Calculated properties

| crystal | space group | method | frequency ω of the strongest infrared-active mode [cm-1] | integrated molar absorption coefficient of the strongest IR band [km/mol] | total integrated IR intensity [km/mol] | maximum polar-mode LO frequency ω_LO [cm-1] |
|---|---|---|---|---|---|---|
| α-CdSO4 | #31 | r2SCAN meta-GGA | 1039 | 1073 | 3660 | 1230 |
| AlSiTe | #166 | r2SCAN+rVV10 and r2SCAN | 273 | 383 | 455 | 450 |
| Li2CrF6 | #14 | r2SCAN+U and HSE06 | 345 | 606 | 3517 | 735 |
| Bi(TeO3)F | #29 | r2SCAN meta-GGA | 600 | 532 | 4778 | 767 |